{"formula": "HoIrGe2", "sg": "Immm", "xc": "PBEsol, quasi-harmonic to first order", "DFT-PBEsol average linear TEC in the range 300–1000 K [ppm/K]": 8.9, "α_L (directional mean, 300 K, PBEsol) [ppm/K]": 8.5, "PBEsol Grüneisen parameter γ at room temperature": 1.61, "thermal pressure coefficient αK_T at room temperature (PBEsol) [MPa/K]": 3.46}
{"formula": "Mg2Ir5ZnB2", "sg": "P4/mbm", "xc": "PBEsol, quasi-harmonic to first order", "DFT-PBEsol average linear TEC in the range 300–1000 K [ppm/K]": 9.1, "α_L (directional mean, 300 K, PBEsol) [ppm/K]": 8.3, "PBEsol Grüneisen parameter γ at room temperature": 1.97, "thermal pressure coefficient αK_T at room temperature (PBEsol) [MPa/K]": 5.61}
{"formula": "TbPO4", "sg": "I41/amd", "xc": "PBEsol, quasi-harmonic to first order", "DFT-PBEsol average linear TEC in the range 300–1000 K [ppm/K]": 5.4, "α_L (directional mean, 300 K, PBEsol) [ppm/K]": 4.3, "PBEsol Grüneisen parameter γ at room temperature": 0.79, "PBEsol linear CTE along a at room temperature [ppm/K]": 3.7, "axial thermal expansivity in the b direction at room temperature from DFT-PBEsol [ppm/K]": 3.7, "α_c (300 K, PBEsol) [ppm/K]": 5.4}